Cs2RbMnO4 (Imm2); r2SCAN+U; me* (DOS) 8.8 mₑ; effective density of states for electrons at T = 300 K 6.6e+20 cm⁻³; gap to the next-higher conduction band in the same spin channel 0.06 eV; separation between Ec↑ and Ec↓ 0.38 eV; effective mass (holes) 9.8 mₑ; density of states effective mass of holes 8.6 mₑ
Sr2LaAlO5 (Ima2); an estimate of Ce³⁺'s light (r2SCAN+U ΔSCF and a learned potential's force constants, scaled to measurement); predicted energy of the 5d–4f luminescence of Ce³⁺ 2.51 eV
Fe6Zn (R-3m), u: 6.6, double counting: fixed, bands: pbesol, kelvin: 600; PBEsol+DMFT at 600 K with U = 6.6 eV and a fixed double counting; magnetic-ion contribution to the states at the poorer edge of the DMFT gap (0 if there is no gap or a wide band sets it) 0.00 %
BaLa2WO7 (P2_1/c), at 300 K; DFT-r2SCAN; lattice thermal conductivity 2.2 W/m-K; isotope-pure lattice thermal conductivity (LTC) 2.2 W/m-K; lattice contribution to the thermal conductivity with 100 nm grains 1.7 W/m-K; lattice contribution to the thermal diffusivity 0.97 mm²/s; CV per unit volume 2.29 MJ/(m³ K); Cv-weighted anharmonic phonon linewidth as % of frequency 2.8
CsCdBiBr6 (P312), (11-20) facet, 3.6 Å film; DFT-HSE06; calculated E_gap 3.6 eV
K2NaBO3 (C2); DFT-r2SCAN; me* (DOS) 0.55 mₑ; effective density of states for electrons at T = 300 K 1e+19 cm⁻³; energy offset of the second conduction band from the first 2.39 eV; effective mass (holes) 22 mₑ; density of states effective mass of holes 24 mₑ; valence-band effective DOS at 300 K 2.9e+21 cm⁻³
Pnma NiSi(001) on R-3m BaNiF6(11-20); r2SCAN+rVV10; minimum atom–atom distance between film and substrate 1.61 Å; potential step due to the interface dipole -2.52 eV
CsPbBr3 (P4/mbm), hole transport; r2SCAN + SOC; Seebeck coefficient at 300 K and a carrier concentration of 1e+18 cm⁻³ 291 μV/K; Seebeck coefficient at 300 K and a carrier concentration of 1e+19 cm⁻³ 121 μV/K; Seebeck coefficient at 300 K and a carrier concentration of 1e+20 cm⁻³ 37 μV/K
Nb4AuC2As (P-6m2); DFT-r2SCAN; reflection dip wavelength λ_dip 510 nm; reflectance at the dip minimum 47 %
PbZrO4 (I4_1md); DFT-r2SCAN; electron–LO-phonon coupling constant αe 1.17; electron polaron binding energy 79 meV; electron polaron effective mass 0.37 mₑ; Fröhlich α (holes) 2.95; hole polaron binding energy 206 meV; polaronic hole mass 3.6 mₑ
W3MoTe4Se4 (P-6m2); DFT-r2SCAN; electronic band gap at the r2SCAN level without SOC 0.39 eV
Hf2ZrS (Cmcm); DFT-r2SCAN; reflectance at 450 nm 48 %; reflectance at 550 nm 55 %; reflectance at 633 nm 57 %; reflectance at 650 nm 58 %